First-principles data

1. Ag₂BaSiSe₄ (space group I222, No. 23): r2SCAN meta-GGA average electron effective mass 0.24 m_e
2. rock salt SrS (space group Fm3̄m, No. 225), +4.5% shear strain between [001] and [110]: PBE+D3 (remark: doubtful) average electron effective mass 0.41 m_e
3. chalcopyrite AgInTe₂: r2SCAN+rVV10 average electron effective mass 0.08 m_e
4. AgSbS2 (space group Fdd2): r2SCAN+rVV10 average electron effective mass 0.38 m_e
5. hafnon (HfSiO₄): r2SCAN meta-GGA (remark: doubtful) average electron effective mass 9.15 m_e
6. NaFeAs (space group P4/nmm, No. 129): r2SCAN meta-GGA average electron effective mass 2.12 m_e
7. ordered Mg₀.₅Zn₀.₅O (space group P4/mmm, No. 123), +2.4% biaxial strain in the (001) plane: MS2 average electron effective mass 0.22 m_e
8. Cd₂ZnSeTe₂ (space group I4̄m2, No. 119): DFT (PBE) average electron effective mass 0.06 m_e